DFT results

La2Rh4Sn3As in P-4m2, no. 115
functional: DFT (r2SCAN)
La 5d partial density of states at the Fermi level per eV per La atom: 0.69
La 4f partial density of states at the Fermi level per eV per La atom: 0.072
Rh 4d partial density of states at the Fermi level per eV per Rh atom: 0.44
Sn 5s partial density of states at the Fermi level per eV per Sn atom: 0.035
Sn 5p partial density of states at the Fermi level per eV per Sn atom: 0.40
As 4s partial density of states at the Fermi level per eV per As atom: 0.023

ordered Hg0.5Cd0.5Te0.5Se0.5 in R3m, no. 160
functional: r2SCAN+rVV10
Hg 5d partial density of states at the Fermi level per eV per Hg atom: 0.001
Cd 4d partial density of states at the Fermi level per eV per Cd atom: 0.00
Te 5s partial density of states at the Fermi level per eV per Te atom: 0.00
Te 5p partial density of states at the Fermi level per eV per Te atom: 0.008
Se 4p partial density of states at the Fermi level per eV per Se atom: 0.001